Calculated properties

Au2SrGeSe4 (#23) by r2SCAN and r2SCAN+rVV10 → maximum Pockels coefficient r_max 5.42 pm/V, largest product of the cubed refractive index and the Pockels coefficient 98.3 pm/V, highest n³r normalized by the relative permittivity in the field direction 6.06 pm/V
PtP2S6 (#5) by r2SCAN and r2SCAN+rVV10 → maximum Pockels coefficient r_max 3.08 pm/V, largest product of the cubed refractive index and the Pockels coefficient 97.1 pm/V, highest n³r normalized by the relative permittivity in the field direction 8.58 pm/V